DFT results

BaTb₂MgO₅ (Immm, no. 71); r2SCAN meta-GGA; E_form -3.44 eV atom⁻¹
Sr₂NH (R-3m, no. 166); r2SCAN meta-GGA; crystal density 3.99 g/cm³; E_compound − E_competing phases -33 meV per atom; cohesive energy 3.44 eV atom⁻¹